| Crystal | Symmetry | Method | Remark | Result |
|---|---|---|---|---|
| Fe11O17 | C2/c | r2SCAN+U | - | volume of the conventional unit cell 1133 Å³; number of formula units Z 4; volume per atom 10.12 Å³ |
| CuInGe2P4 | P2_12_12_1, no. 19 | r2SCAN+rVV10 | - | cell volume V (32 atoms) 654.7 Å³ |
| ZrRuCoGe | F-43m, no. 216 | PBEsol | - | cell volume V (16 atoms) 229.2 Å³; volume per atom 14.33 Å³ |
| Te2AsPSe | C2/m, no. 12 | SCAN+rVV10 | - | unit cell volume (Z = 4) 509.7 Å³ |
| Mn3FeSi4 | R3, no. 146 | MACE-MPA-0 (machine-learned potential) | - | volume of the unit cell (hexagonal axes) 277.4 Å³; number of formula units Z 3; volume per atom 11.56 Å³ |
| AlInCO | P3m1, no. 156 | PBEsol | - | volume of the conventional unit cell (4 atoms) 56.56 Å³ |
| TaF3Br | C2/m | rVV10 | - | volume of the unit cell 390.2 Å³; number of atoms in the cell 20 |
| Ta2Mo5 | I4/mmm | EAM (force field) | - | cell volume V (Z = 2) 226.6 Å³ |
| Li3MgBi2 | I-42d | r2SCAN | - | conventional cell volume 580.1 Å³; number of formula units Z 4 |
| Pd3P2S8 | P-3m1 | r2SCAN+rVV10 | - | volume of the conventional unit cell (13 atoms) 297.1 Å³; volume per atom 22.85 Å³ |
| BeCo2O3 | Imm2, no. 44 | MACE-MPA-0 (machine-learned potential) | not the ground state | unit cell volume (Z = 2) 124.2 Å³ |
| Zr2As2S | I4/mmm, no. 139 | PBEsol | - | unit cell volume (Z = 2) 312.8 Å³ |
| Ti2V | Cmcm, no. 63 | PBEsol | - | conventional cell volume (Z = 4) 184.3 Å³; volume per atom 15.36 Å³ |
| Ca4N2HBr | R-3m, no. 166 | SevenNet-l3i5 (machine-learned potential) | - | unit cell volume (hexagonal axes) 445.1 Å³; number of formula units Z 3; volume per atom 18.54 Å³ |
| MoGe2 | P6222 | r2SCAN | - | conventional cell volume 135.3 Å³; number of atoms in the cell 9 |
| Ti2NbGa | Fm-3m | rMS-RPBEl | - | unit cell volume (Z = 4) 262.7 Å³ |